{"compound": "monoclinic ordered Mg0.75Zn0.25O", "space_group": "Cm", "method": "r²SCAN+rVV10", "largest coupling of a longitudinal thickness vibration [%]": 24.7, "largest longitudinal piezoelectric strain coefficient [pC/N]": 26.7, "largest longitudinal piezoelectric stress coefficient [C/m²]": 1.77, "largest transverse coefficient e31,f of a clamped film [C/m²]": 1.92, "largest longitudinal piezoelectric voltage coefficient [mV m/N]": 211.9, "largest harvesting figure e31,f²/ε [GPa]": 43.8}
{"compound": "rhombohedral AlS", "space_group": "R3m", "method": "r²SCAN", "largest coupling of a longitudinal thickness vibration [%]": 0.1, "largest longitudinal piezoelectric strain coefficient [pC/N]": 1.2, "largest longitudinal piezoelectric stress coefficient [C/m²]": 0.08, "largest transverse coefficient e31,f of a clamped film [C/m²]": 0.10, "largest longitudinal piezoelectric voltage coefficient [mV m/N]": 16.9, "largest harvesting figure e31,f²/ε [GPa]": 0.1}